DFT results

| formula | symmetry | case | method | result |
|---|---|---|---|---|
| KNa2YSi6O15 | Imma | - | r²SCAN | mean net atomic charge of K from Bader analysis 0.90 e; mean net atomic charge of Na from Bader analysis 0.89 e; mean net atomic charge of Y from Bader analysis 2.34 e; mean net atomic charge of Si from Bader analysis 3.33 e; mean net atomic charge of O from Bader analysis -1.67 e |
| monoclinic silicon monoarsenide | C2/m | carbon on the arsenic site (C(As)), site multiplicity 4, Wyckoff letter i, coordinates 0.33, 0, 0.33 | r2SCAN+rVV10 with HSE06 band edges | (0/-1) defect level above the top of the valence band 0.39 eV; (0/-1) defect level below the bottom of the conduction band 1.14 eV |
| CuInTeS | I212121 | (011) surface plane, Cu termination above S, from the bulk band edges | HSE | VBM depth below vacuum 5.38 eV |
| Co10Ni5Pt4Ge | P4/mmm | double counting: fixed, bands: r2scan, kelvin: 600 | r2SCAN+DMFT at 600 K with a fixed double counting, paramagnetic | band gap of the paramagnetic state from DMFT 0.0 eV; largest long-lived local moment along one axis in paramagnetic DMFT 0.82 μ_B; largest equal-time local moment along one axis in DMFT 1.62 μ_B |
| 4H-carborundum | - | chlorine on the carbon site adjacent to titanium on the silicon site (Cl(C)–Ti(Si)) | HSE | net spin magnetic moment ms at defect charge +3 0 μ_B; net spin magnetic moment ms at defect charge +2 1 μ_B |
| Ag2Ga5 | R-3m | - | r²SCAN | 4d orbital population per Ag atom (occupied states) 9.8; occupied Ag 4d band centre relative to EF -5.23 eV; 4s orbital population per Ga atom (occupied states) 1.3; occupied Ga 4s band centre relative to EF -5.39 eV; 4p orbital population per Ga atom (occupied states) 1.9; occupied Ga 4p band centre relative to EF -4.26 eV |
| HfTaN | P4/nmm | - | r²SCAN | B0 236 GPa |
| MgMn3CrO8 | C2/m | - | r2SCAN+U | atomic volume 10.7 Å³/atom |